Calculated properties

At the r2SCAN+rVV10 level, ordered Rb0.5Na0.5I in R-3m shows an E above hull of 18 meV per atom, a cohesive energy Ec of 2.79 eV/atom, a mass density of 3.75 g/cc and a ΔEf with SOC of -1.559 eV/atom.
At the r2SCAN+rVV10 level, Ba2Ag2S3 in C2/m shows an E above hull of 44 meV per atom, a cohesive energy Ec of 4.28 eV/atom and a mass density of 5.55 g/cc.
According to r2SCAN+U, SnMoF5 in C2/c has an E above hull of 25 meV per atom, a mass density of 4.83 g/cc and a ΔEf with SOC of -2.604 eV/atom.
At the r2SCAN+rVV10 level, TlBaNbS4 in Pnma shows an E above hull of 0.0 meV per atom, a cohesive energy Ec of 4.79 eV/atom, a mass density of 4.68 g/cc and a ΔEf with SOC of -1.383 eV/atom.
At the r2SCAN+rVV10 level, UI2Cl in Cmcm shows an E above hull of 16 meV per atom, a cohesive energy Ec of 4.16 eV/atom, a mass density of 6.26 g/cc and a ΔEf with SOC of -1.548 eV/atom.
At the r2SCAN+U level, CeNi(BO3)2 in R-3 shows an E above hull of 28 meV per atom and a mass density of 4.95 g/cc.
At the r2SCAN+U level, CrNpO4(OH)2 in P-1 shows an E above hull of 101 meV per atom and a mass density of 6.12 g/cc.
According to r2SCAN+rVV10, NaSm2US6 in R3 (remark: 4f levels left out) has an E above hull of 78 meV per atom, a mass density of 4.84 g/cc and a M_tot (excl. 4f) of 0.00 μB per formula unit.
At the DFT-r2SCAN level, K3Nd2HoO6 in C2/m (remark: 4f levels left out) shows an E above hull of 7 meV per atom and a mass density of 5.40 g/cc.
According to r2SCAN+rVV10, CsPbCl5 in Immm has an E above hull of 81 meV per atom, a cohesive energy Ec of 2.84 eV/atom, a mass density of 3.95 g/cc and a ΔEf with SOC of -1.317 eV/atom.
According to r2SCAN+rVV10, In2Pa2Se5 in Cmce has an E above hull of 69 meV per atom, a cohesive energy Ec of 4.78 eV/atom, a mass density of 7.32 g/cc and a ΔEf with SOC of -1.168 eV/atom.
At the DFT-r2SCAN level, EuSc(BO3)2 in R-3 shows an E above hull of 22 meV per atom, a cohesive energy Ec of 6.69 eV/atom and a mass density of 4.64 g/cc.